First-principles data

Task: estimate the r2SCAN result for cadmium at the magnesium position in In3CuIr2Mg3 (P-62m) (1 in 9).
Answer: a 7.629 Å, lattice constant c 3.170 Å, mean dopant–neighbour distance over the 13 closest atoms 3.011 Å and relative change in mean atomic volume 0.418 %